| Formula | Space group | Case | Theory | Reflectance at 589 nm [%] | Refractive index at 589 nm | Extinction coefficient at 589 nm | Refractive index at 193 nm | Extinction coefficient at 193 nm |
|---|---|---|---|---|---|---|---|---|
| trigonal TiSnPtSe6 | P3m1 | ε = +2% along [1-100], all other strain components zero | r2SCAN+D3(BJ) | 44.19 | 3.770 | 2.066 | 2.260 | 2.014 |
| trigonal Cu4Pd3Sn3 | P3m1 | - | DFT-PBEsol | 72.04 | 1.593 | 4.009 | 0.924 | 1.691 |